{"compound": "La3SbTe2", "space_group": "Immm", "method": "DFT (r2SCAN)", "density [g/cc]": 6.35, "decomposition energy ΔE_d (compound minus competing phases) [meV atom⁻¹]": -2, "cohesive energy [eV atom⁻¹]": 4.91, "total DOS at the Fermi energy [per eV per atom]": 0.54}
{"compound": "Cu2Zr2O5", "space_group": "P21", "system": "no spin", "method": "DFT (r2SCAN)", "density [g/cc]": 6.03, "cohesive energy [eV atom⁻¹]": 6.31}
{"compound": "NaFeMo₂O₈", "space_group": "C2/c", "method": "r2SCAN+U", "density [g/cc]": 3.73, "decomposition energy ΔE_d (compound minus competing phases) [meV atom⁻¹]": 2}
{"compound": "YMg₂O₂(PO₄)", "space_group": "P1̄", "method": "r2SCAN+rVV10", "density [g/cc]": 3.99, "decomposition energy ΔE_d (compound minus competing phases) [meV atom⁻¹]": 98, "cohesive energy [eV atom⁻¹]": 5.99}
{"compound": "L12 FePt₃", "space_group": "Pm3̄m", "system": "biaxially strained by +0.8% in the (001) plane", "method": "DFT-PBEsol", "remark": "not the ground state", "density [g/cc]": 18.44, "average distance from each atom to its closest neighbor [Å]": 2.725, "shortest bond length from Fe to its first coordination sphere [Å]": 2.725, "longest Fe bond length in the first coordination shell [Å]": 2.749, "out-of-plane strain normal to (001) [%]": -0.927, "measured": "unstrained FePt3 (isoferroplatinum, Pm-3m): density = 18.41 g/cm³ (calculated from X-ray cell)"}
{"compound": "AlTaVO6", "space_group": "P42nm", "method": "r2SCAN+U", "density [g/cc]": 6.48}
{"compound": "TcSi₂₂O₄₄(SO₄)", "space_group": "C2", "method": "DFT (r2SCAN)", "density [g/cc]": 2.73, "decomposition energy ΔE_d (compound minus competing phases) [meV atom⁻¹]": 89, "cohesive energy [eV atom⁻¹]": 6.25}
{"compound": "Ag₂InGaPo₄", "space_group": "I4̄", "method": "HSE06+D3", "density [g/cc]": 7.60, "decomposition energy ΔE_d (compound minus competing phases) [meV atom⁻¹]": 59}
{"compound": "amorphous 57HfO₂-43BaO (mol%)", "method": "r2SCAN+rVV10", "remark": "a learned potential made the glass", "density [g/cc]": 7.235, "E-modulus [GPa]": 74.064, "average coordination number of the cations": 6.246, "average bond length d_avg [Å]": 2.396, "formation energy E_f [eV atom⁻¹]": -3.533}
{"compound": "ScHfC₂", "space_group": "R3̄m", "method": "DFT (r2SCAN)", "density [g/cc]": 8.13, "decomposition energy ΔE_d (compound minus competing phases) [meV atom⁻¹]": 128, "cohesive energy [eV atom⁻¹]": 7.14, "total DOS at the Fermi energy [per eV per atom]": 0.46}
{"compound": "Ta₆WRu₅", "space_group": "Immm", "method": "DFT (r2SCAN)", "density [g/cc]": 15.5}
{"compound": "amorphous 52La₂O₃-48Nb₂O₅ (mol%)", "method": "r2SCAN+rVV10", "remark": "a learned potential made the glass", "density [g/cc]": 5.525, "E-modulus [GPa]": 77.769, "average coordination number of the cations": 6.574, "average bond length d_avg [Å]": 2.287, "formation energy E_f [eV atom⁻¹]": -3.372}